DFT results

Task: estimate the a learned potential, harmonic, on a structure that the potential relaxed and DFT didn't result for IrLaGe [I4<sub>1</sub>md, No. 109] (element: Ge).
Answer: upper-to-lower edge frequency ratio of the lowest phonon band gap (machine-learning potential, 1 if no gap) 1.46, MLIP zero-point energy E<sub>ZPE</sub> 22.9 meV per atom, vibrational entropy at 298 K by a learned potential 126.0 J/(mol K), centroid of the Ge partial VDOS from a machine-learned force field (MLFF) 180 cm-1 and single-axis rms vibrational amplitude of germanium at 298 K with a machine learning interatomic potential 0.093 Å

Task: estimate the a learned potential, harmonic, on a structure that the potential relaxed and DFT didn't result for CaSr<sub>2</sub>Ba<sub>4</sub>O<sub>7</sub> [Imm2, No. 44].
Answer: upper-to-lower edge frequency ratio of the lowest phonon band gap (machine-learning potential, 1 if no gap) 1, MLIP zero-point energy E<sub>ZPE</sub> 36.6 meV per atom and vibrational entropy at 298 K by a learned potential 438 J/(mol K)

Q: What does PET-MAD, harmonic (on a structure that the potential relaxed and DFT didn't) give for CsAlCl4 [I-4]?
A: The upper-to-lower edge frequency ratio of the lowest phonon band gap (machine-learning potential, 1 if no gap) is 1.38, the MLIP zero-point energy E<sub>ZPE</sub> is 31.8 meV per atom, the vibrational entropy at 298 K by a learned potential is 248.4 J/(mol K) and the lattice specific heat C<sub>v</sub> at 298 K (harmonic phonons, ML potential) is 136.8 J/(mol K).

Task: estimate the PET-MAD, harmonic (on a structure that the potential relaxed and DFT didn't) result for LiCu2TaSe4 [I-42m] (element: Li).
Answer: upper-to-lower edge frequency ratio of the lowest phonon band gap (machine-learning potential, 1 if no gap) 1.43, MLIP zero-point energy E<sub>ZPE</sub> 30.9 meV per atom, vibrational entropy at 298 K by a learned potential 291.2 J/(mol K), lattice specific heat C<sub>v</sub> at 298 K (harmonic phonons, ML potential) 186.4 J/(mol K), centroid of the Li partial VDOS from a machine-learned force field (MLFF) 323 cm-1 and single-axis rms vibrational amplitude of lithium at 298 K with a machine learning interatomic potential 0.192 Å

Task: estimate the a learned potential, harmonic, on a structure that the potential relaxed and DFT didn't result for LiH<sub>3</sub>SO<sub>5</sub> [P1, No. 1].
Answer: upper-to-lower edge frequency ratio of the lowest phonon band gap (machine-learning potential, 1 if no gap) 1.13, MLIP zero-point energy E<sub>ZPE</sub> 161.1 meV per atom and vibrational entropy at 298 K by a learned potential 132 J/(mol K)

Task: estimate the a learned potential, harmonic, on a structure that the potential relaxed and DFT didn't result for Nb<sub>2</sub>LaRbO<sub>7</sub> [Ima2, No. 46] (element: Rb).
Answer: upper-to-lower edge frequency ratio of the lowest phonon band gap (machine-learning potential, 1 if no gap) 1.02, MLIP zero-point energy E<sub>ZPE</sub> 61.1 meV per atom, vibrational entropy at 298 K by a learned potential 266 J/(mol K) and centroid of the Rb partial VDOS from a machine-learned force field (MLFF) 62 cm-1

Q: What does a learned potential, harmonic, on a structure that the potential relaxed and DFT didn't give for B4O5S [P1]?
A: The upper-to-lower edge frequency ratio of the lowest phonon band gap (machine-learning potential, 1 if no gap) is 1.07, the MLIP zero-point energy E<sub>ZPE</sub> is 124.5 meV per atom and the vibrational entropy at 298 K by a learned potential is 140 J/(mol K).

Q: What does a learned potential, harmonic, on a structure that the potential relaxed and DFT didn't give for NbSeBr [R3m, No. 160]?
A: The upper-to-lower edge frequency ratio of the lowest phonon band gap (machine-learning potential, 1 if no gap) is 1.22, the MLIP zero-point energy E<sub>ZPE</sub> is 35.2 meV per atom and the vibrational entropy at 298 K by a learned potential is 91.2 J/(mol K).

Task: estimate the a learned potential, harmonic, on a structure that the potential relaxed and DFT didn't result for In<sub>4</sub>HgNi [Cmmm, No. 65].
Answer: upper-to-lower edge frequency ratio of the lowest phonon band gap (machine-learning potential, 1 if no gap) 1.14, MLIP zero-point energy E<sub>ZPE</sub> 18.7 meV per atom and vibrational entropy at 298 K by a learned potential 290.4 J/(mol K)

Q: What does PET-OMat, harmonic (on a structure that the potential relaxed and DFT didn't) give for NpAcO<sub>4</sub> [C2/c, No. 15]?
A: The upper-to-lower edge frequency ratio of the lowest phonon band gap (machine-learning potential, 1 if no gap) is 1, the MLIP zero-point energy E<sub>ZPE</sub> is 49.2 meV per atom, the vibrational entropy at 298 K by a learned potential is 155.4 J/(mol K) and the lattice specific heat C<sub>v</sub> at 298 K (harmonic phonons, ML potential) is 127.8 J/(mol K).

Q: What does a learned potential, harmonic, on a structure that the potential relaxed and DFT didn't give for LiH<sub>3</sub>SeO<sub>5</sub> [Cc, No. 9]?
A: The upper-to-lower edge frequency ratio of the lowest phonon band gap (machine-learning potential, 1 if no gap) is 1.06, the MLIP zero-point energy E<sub>ZPE</sub> is 149.4 meV per atom and the vibrational entropy at 298 K by a learned potential is 152 J/(mol K).

Q: What does PET-MAD, harmonic (on a structure that the potential relaxed and DFT didn't) give for copper(II) selenide (CuSe) [Pa-3, No. 205] (element: Cu)?
A: The upper-to-lower edge frequency ratio of the lowest phonon band gap (machine-learning potential, 1 if no gap) is 1, the MLIP zero-point energy E<sub>ZPE</sub> is 25.4 meV per atom, the vibrational entropy at 298 K by a learned potential is 79.4 J/(mol K), the lattice specific heat C<sub>v</sub> at 298 K (harmonic phonons, ML potential) is 47.8 J/(mol K), the centroid of the Cu partial VDOS from a machine-learned force field (MLFF) is 125 cm-1 and the single-axis rms vibrational amplitude of copper at 298 K with a machine learning interatomic potential is 0.150 Å.
Experiment gives CuSe (α, P63/mmc) a standard entropy of 66.3 J/(mol K) (298 K) and a heat capacity of 50.3 J/(mol K) (298 K).

Q: What does PET-OMat, harmonic (on a structure that the potential relaxed and DFT didn't) give for CrPuH<sub>9</sub> [P-6m2, No. 187]?
A: The upper-to-lower edge frequency ratio of the lowest phonon band gap (machine-learning potential, 1 if no gap) is 1.36, the MLIP zero-point energy E<sub>ZPE</sub> is 182.0 meV per atom, the vibrational entropy at 298 K by a learned potential is 94 J/(mol K) and the lattice specific heat C<sub>v</sub> at 298 K (harmonic phonons, ML potential) is 96 J/(mol K).

Q: What does a learned potential, harmonic, on a structure that the potential relaxed and DFT didn't give for indium selenoiodide (InSeI) [P3m1, No. 156]?
A: The upper-to-lower edge frequency ratio of the lowest phonon band gap (machine-learning potential, 1 if no gap) is 1.23, the MLIP zero-point energy E<sub>ZPE</sub> is 20.8 meV per atom and the vibrational entropy at 298 K by a learned potential is 135.3 J/(mol K).

Q: What does PET-OMAD, harmonic (on a structure that the potential relaxed and DFT didn't) give for CsCu2SCl [R-3m] (element: Cu)?
A: The upper-to-lower edge frequency ratio of the lowest phonon band gap (machine-learning potential, 1 if no gap) is 1.62, the MLIP zero-point energy E<sub>ZPE</sub> is 27.0 meV per atom, the vibrational entropy at 298 K by a learned potential is 219.0 J/(mol K), the lattice specific heat C<sub>v</sub> at 298 K (harmonic phonons, ML potential) is 117.0 J/(mol K) and the centroid of the Cu partial VDOS from a machine-learned force field (MLFF) is 133 cm-1.

Task: estimate the a learned potential, harmonic, on a structure that the potential relaxed and DFT didn't result for Ca3PN [Pnma].
Answer: upper-to-lower edge frequency ratio of the lowest phonon band gap (machine-learning potential, 1 if no gap) 1.02, MLIP zero-point energy E<sub>ZPE</sub> 44.1 meV per atom and vibrational entropy at 298 K by a learned potential 131.5 J/(mol K)

Q: What does PET-OMat, harmonic (on a structure that the potential relaxed and DFT didn't) give for ReCuBa<sub>2</sub>O<sub>6</sub> [Imm2, No. 44]?
A: The upper-to-lower edge frequency ratio of the lowest phonon band gap (machine-learning potential, 1 if no gap) is 1.12, the MLIP zero-point energy E<sub>ZPE</sub> is 48.9 meV per atom, the vibrational entropy at 298 K by a learned potential is 291 J/(mol K) and the lattice specific heat C<sub>v</sub> at 298 K (harmonic phonons, ML potential) is 210 J/(mol K).

Q: What does PET-MAD, harmonic (on a structure that the potential relaxed and DFT didn't) give for niobium phosphide (NbP) [P-6m2, No. 187]?
A: The upper-to-lower edge frequency ratio of the lowest phonon band gap (machine-learning potential, 1 if no gap) is 1.23, the MLIP zero-point energy E<sub>ZPE</sub> is 47.7 meV per atom, the vibrational entropy at 298 K by a learned potential is 45.8 J/(mol K) and the lattice specific heat C<sub>v</sub> at 298 K (harmonic phonons, ML potential) is 43.6 J/(mol K).

Task: estimate the a learned potential, harmonic, on a structure that the potential relaxed and DFT didn't result for AuLiTe [F-43m, No. 216] (element: Te).
Answer: upper-to-lower edge frequency ratio of the lowest phonon band gap (machine-learning potential, 1 if no gap) 1.26, MLIP zero-point energy E<sub>ZPE</sub> 26.6 meV per atom, vibrational entropy at 298 K by a learned potential 122.1 J/(mol K), centroid of the Te partial VDOS from a machine-learned force field (MLFF) 120 cm-1 and single-axis rms vibrational amplitude of tellurium at 298 K with a machine learning interatomic potential 0.107 Å

Q: What does PET-MAD, harmonic (on a structure that the potential relaxed and DFT didn't) give for LiSrBi [F-43m] (element: Sr)?
A: The upper-to-lower edge frequency ratio of the lowest phonon band gap (machine-learning potential, 1 if no gap) is 1.2, the MLIP zero-point energy E<sub>ZPE</sub> is 23.0 meV per atom, the vibrational entropy at 298 K by a learned potential is 130.2 J/(mol K), the lattice specific heat C<sub>v</sub> at 298 K (harmonic phonons, ML potential) is 72.0 J/(mol K), the centroid of the Sr partial VDOS from a machine-learned force field (MLFF) is 108 cm-1 and the single-axis rms vibrational amplitude of strontium at 298 K with a machine learning interatomic potential is 0.153 Å.

Task: estimate the a learned potential, harmonic, on a structure that the potential relaxed and DFT didn't result for NaSb [P2<sub>1</sub>/c, No. 14] (element: Na).
Answer: upper-to-lower edge frequency ratio of the lowest phonon band gap (machine-learning potential, 1 if no gap) 1, MLIP zero-point energy E<sub>ZPE</sub> 21.1 meV per atom, vibrational entropy at 298 K by a learned potential 86.6 J/(mol K), centroid of the Na partial VDOS from a machine-learned force field (MLFF) 132 cm-1 and single-axis rms vibrational amplitude of sodium at 298 K with a machine learning interatomic potential 0.174 Å
As measured, it has a standard entropy of 99.8 J/(mol K) (298 K).

Task: estimate the a learned potential, harmonic, on a structure that the potential relaxed and DFT didn't result for BeZnGe<sub>2</sub>N<sub>4</sub> [Pc, No. 7] (element: Ge).
Answer: upper-to-lower edge frequency ratio of the lowest phonon band gap (machine-learning potential, 1 if no gap) 1.35, MLIP zero-point energy E<sub>ZPE</sub> 90.3 meV per atom, vibrational entropy at 298 K by a learned potential 105.6 J/(mol K), centroid of the Ge partial VDOS from a machine-learned force field (MLFF) 293 cm-1 and single-axis rms vibrational amplitude of germanium at 298 K with a machine learning interatomic potential 0.051 Å

Task: estimate the a learned potential, harmonic, on a structure that the potential relaxed and DFT didn't result for zirconium sulfate (Zr(SO<sub>4</sub>)<sub>2</sub>) [P-3m1, No. 164].
Answer: upper-to-lower edge frequency ratio of the lowest phonon band gap (machine-learning potential, 1 if no gap) 1.09, MLIP zero-point energy E<sub>ZPE</sub> 98.1 meV per atom and vibrational entropy at 298 K by a learned potential 188 J/(mol K)
As measured, Zr(SO4)2 (Pnma) has a standard entropy of 133.05 J/(mol K) (298.15 K).

Task: estimate the a learned potential, harmonic, on a structure that the potential relaxed and DFT didn't result for SrAgAs [P63/mmc] (element: Sr).
Answer: upper-to-lower edge frequency ratio of the lowest phonon band gap (machine-learning potential, 1 if no gap) 1.09, MLIP zero-point energy E<sub>ZPE</sub> 21.7 meV per atom, vibrational entropy at 298 K by a learned potential 126.0 J/(mol K), centroid of the Sr partial VDOS from a machine-learned force field (MLFF) 109 cm-1 and single-axis rms vibrational amplitude of strontium at 298 K with a machine learning interatomic potential 0.100 Å